DFT results

[r2SCAN+rVV10] TlAuCl₂F₂ (C2/c): electric field gradient Vzz at F = 22.5 ×10²¹ V/m², electric field gradient asymmetry η at the fluorine nucleus = 0.11
[r2SCAN+rVV10] GdAuSnTe₃ (Cmcm): electric field gradient Vzz at Gd = -6.93 ×10²¹ V/m², electric field gradient asymmetry η at the gadolinium nucleus = 0.43, unsigned quadrupole coupling constant (QCC) of Gd = 213 MHz, highest ν_NQR(Gd) = 110 MHz, electric field gradient Vzz at Sn = 4.93 ×10²¹ V/m², electric field gradient asymmetry η at the tin nucleus = 0.47
[r2SCAN] ZnSnP₁₄ (Pnma): electric field gradient Vzz at Zn = 2.63 ×10²¹ V/m², electric field gradient asymmetry η at the zinc nucleus = 0.67, unsigned quadrupole coupling constant (QCC) of Zn = 7.76 MHz, highest ν_NQR(Zn) = 2.17 MHz, electric field gradient Vzz at Sn = -19.7 ×10²¹ V/m², electric field gradient asymmetry η at the tin nucleus = 0.19
[r2SCAN+rVV10] Tl₂PbPaBr₈ (P2/m): electric field gradient Vzz at Tl = 10.5 ×10²¹ V/m², electric field gradient asymmetry η at the thallium nucleus = 0.24, electric field gradient Vzz at Pb = -24.4 ×10²¹ V/m², electric field gradient asymmetry η at the lead nucleus = 0.37
[r2SCAN] NbPd₅Cu₂ (I4/mmm): electric field gradient Vzz at Nb = -2.96 ×10²¹ V/m², electric field gradient asymmetry η at the niobium nucleus = 0.00, unsigned quadrupole coupling constant (QCC) of Nb = 22.9 MHz, highest ν_NQR(Nb) = 3.82 MHz, electric field gradient Vzz at Cu = -0.54 ×10²¹ V/m², electric field gradient asymmetry η at the copper nucleus = 0.00
[r2SCAN] MgIn₄Sn₃ (Immm): electric field gradient Vzz at Mg = 0.35 ×10²¹ V/m², electric field gradient asymmetry η at the magnesium nucleus = 0.20, unsigned quadrupole coupling constant (QCC) of Mg = 1.67 MHz, highest ν_NQR(Mg) = 0.499 MHz
[r2SCAN] Ba₃AgRu₂O₉ (P-3m1): electric field gradient Vzz at Ag = -2.97 ×10²¹ V/m², electric field gradient asymmetry η at the silver nucleus = 0.00, electric field gradient Vzz at Ru = 1.02 ×10²¹ V/m², electric field gradient asymmetry η at the ruthenium nucleus = 0.00, unsigned quadrupole coupling constant (QCC) of Ru = 11.3 MHz, highest ν_NQR(Ru) = 3.39 MHz
[r2SCAN+U] eveite Mn₂(AsO₄)(OH): electric field gradient Vzz at H = 4.31 ×10²¹ V/m², electric field gradient asymmetry η at the hydrogen nucleus = 0.02, unsigned quadrupole coupling constant (QCC) of H = 0.298 MHz, highest ν_NQR(H) = 0.225 MHz, electric field gradient Vzz at As = -1.64 ×10²¹ V/m², electric field gradient asymmetry η at the arsenic nucleus = 0.92
[r2SCAN] BiPt₃O₆ (Cmmm): electric field gradient Vzz at Bi = -4.86 ×10²¹ V/m², electric field gradient asymmetry η at the bismuth nucleus = 0.59, unsigned quadrupole coupling constant (QCC) of Bi = 49.5 MHz, highest ν_NQR(Bi) = 8.02 MHz
[r2SCAN+rVV10] RbCrP₂Se₇ (C2): electric field gradient Vzz at Rb = 3.57 ×10²¹ V/m², electric field gradient asymmetry η at the rubidium nucleus = 0.69, unsigned quadrupole coupling constant (QCC) of Rb = 11.5 MHz, highest ν_NQR(Rb) = 6.20 MHz, electric field gradient Vzz at Cr = -0.56 ×10²¹ V/m², electric field gradient asymmetry η at the chromium nucleus = 0.24
[r2SCAN] ScRhZn (P-62m): electric field gradient Vzz at Sc = -1.83 ×10²¹ V/m², electric field gradient asymmetry η at the scandium nucleus = 0.83, unsigned quadrupole coupling constant (QCC) of Sc = 9.73 MHz, highest ν_NQR(Sc) = 1.93 MHz, electric field gradient Vzz at Zn = 5.18 ×10²¹ V/m², electric field gradient asymmetry η at the zinc nucleus = 0.50
[r2SCAN] Ba₂Pt₂Ge (C2/c): electric field gradient Vzz at Ba = -15.3 ×10²¹ V/m², electric field gradient asymmetry η at the barium nucleus = 0.90, unsigned quadrupole coupling constant (QCC) of Ba = 87.2 MHz, highest ν_NQR(Ba) = 49.2 MHz, electric field gradient Vzz at Ge = 2.28 ×10²¹ V/m²